Computed values

At the r2SCAN meta-GGA level, LaNi₄Sn₂ (space group I4/mcm, #140) shows a volume of 16.7 Å³/atom.